Simulation summary

1. chalcopyrite CuGaTe₂(110) surface: HSE06, as a correction to r2SCAN+rVV10 surface ionisation energy by HSE06 5.11 eV, surface electron affinity by HSE06 at the most stable face 3.54 eV
2. ilmenite-type ZnGeO₃(0001) surface (space group R3̄), against: InP: HSE06, as a correction to r2SCAN+rVV10 surface ionisation energy by HSE06 7.52 eV, surface electron affinity by HSE06 3.08 eV
3. CuZn₂GaTe₄(110) surface (space group I4̄2m): HSE06, as a correction to r2SCAN+rVV10 surface ionisation energy by HSE06 5.36 eV, surface electron affinity by HSE06 at the most stable face 3.59 eV